According to r²SCAN, CsPbPdF<sub>6</sub> [Imma, #74] has a Pd-site μ<sub>spin</sub> magnitude (incl. SOC) of 0.54 μB. According to a learned potential, on slabs that it relaxed and DFT didn't, CsV<sub>2</sub>Sb<sub>2</sub> [C2/m, #12] has a mean surface energy γ of the equilibrium morphology (slabs relaxed by ML force field, not by DFT) of 0.17 J/m², a percentage area of the dominant form in the equilibrium habit, from slabs optimised with a machine-learned interatomic potential and not DFT of 81 %, a Wulff shape flatness (MLIP-relaxed slabs, no DFT relaxation) of 8.55, an elongation of the equilibrium crystal shape from slabs relaxed with a machine-learned potential rather than DFT of 1.06 and a Wulff particle sphericity Ψ (surface slabs relaxed by a machine-learning force field, not DFT) of 0.47. According to r²SCAN, AuSn [Cmcm, #63] has a principal EFG component V<sub>zz</sub> at the Sn site of 3.88 ×10²¹ V/m² and an EFG asymmetry (Sn) of 0.49. According to DFT-LDA, HgPbSe<sub>2</sub> [P-4m2, #115] (on the lattice of HgPbS2) (remark: doubtful: the gap is so narrow that the bands may be crossed or inverted) has a calculated smallest direct gap of 0.618 eV. According to r2SCAN + spin-orbit coupling, NbCrSi [Pnma, #62] has an orbital contribution to the Nb magnetic moment with spins oriented along the c axis of -0.004 μB and an orbital moment of Nb for a-axis magnetisation of -0.002 μB. According to r2SCAN + spin-orbit coupling, electron transport in Na<sub>3</sub>RuH<sub>7</sub> [P4<sub>2</sub>/mnm, #136] has a maximum S²σ/τ at 300 K of 9.8 ×10¹⁰ W/(m K² s), a maximum S²σ/τ at 600 K of 21 ×10¹⁰ W/(m K² s) and a maximum S²σ/τ at 900 K of 32 ×10¹⁰ W/(m K² s). At the r²SCAN level, La<sub>2</sub>ZrCo [Pnma, #62] shows a ΔE<sub>f</sub> of 0.07 eV/atom. At the HSE level, Ba<sub>2</sub>EuPuO<sub>6</sub> [P2<sub>1</sub>/c, #14] shows a calculated VBM–CBM gap of 3.12 eV. At the r²SCAN level, Hg3AsS4Br [P63mc] (remark: signs depend on the cell's orientation) shows an electronic contribution to the electro-optic coefficient r33 of 0.75 pm/V, an electronic contribution to the electro-optic coefficient r51 of 0.43 pm/V and an electronic contribution to the electro-optic coefficient r13 of 0.28 pm/V. According to r2SCAN+rVV10, Ba<sub>6</sub>Ge<sub>2</sub>NH [P2<sub>1</sub>/c, #14] has a ΔE<sub>f</sub> of -0.71 eV/atom. At the r2SCAN with HSE06 band edges level, BeGeN<sub>2</sub> [Pna2<sub>1</sub>, #33] shows a p-type doping limit above the VBM of 1.05 eV and an n-type doping limit below the CBM of 1.92 eV. According to MS0, the (100) surface plane of TiVAs [P4/nmm, #129] (10.6 Å film) (remark: doubtful: it includes the strain energy of another functional's geometry) has a surface energy γ of 2.13 J/m². At the r²SCAN level, KSr<sub>2</sub>F<sub>6</sub> [Immm, #71] shows a Sr NQCC (absolute value) of 17.6 MHz and a max. NQR freq. (Sr) of 2.92 MHz. At the HSE level, the Al<sub>Zn</sub> defect in zinc-blende ZnTe (remark: at or just beyond a band edge in HSE06) shows a (+/−) level relative to the valence band maximum of 2.27 eV and a (+/−) level's depth below the conduction band minimum of -0.03 eV. At the r²SCAN level, LiRuPdSb [P4/nmm, #129] shows a ΔE<sub>f</sub> of -0.43 eV/atom. At the HSE level, the (010) surface plane of CaZnFe(AsO<sub>4</sub>)<sub>2</sub>(O<sub>2</sub>) [P-1, #2] (outermost layer O, subsurface Fe (out of CaFe) and O, from the bulk band edges) shows a CBM depth below vacuum of 6.18 eV.